DFT results

monoclinic Cr1 P4 in C2/c, No. 15
functional: r²SCAN
cohesive energy (E$_{c}$): 3.72 eV atom⁻¹

δ-Y$_{2}$S$_{3}$
functional: r2SCAN+rVV10
cohesive energy (E$_{c}$): 6.00 eV atom⁻¹
experiment: cohesive energy = 5.91 eV per atom (heats of formation)

bcc Na
functional: r2SCAN+rVV10
cohesive energy (E$_{c}$): 1.13 eV atom⁻¹
experiment: cohesive energy = 1.11 eV per atom (bcc)

orthorhombic Ag2SO4 in Fddd
functional: r²SCAN
cohesive energy (E$_{c}$): 3.83 eV atom⁻¹